Computed values

Compound & Symmetry & Method & Cell volume V [Å³] & Number of atoms in the cell \\
\hline
ZrPtSi & P6$_{3}$mc, #186 & PET-OMat-S (machine-learned potential) & 103.8 & 6 \\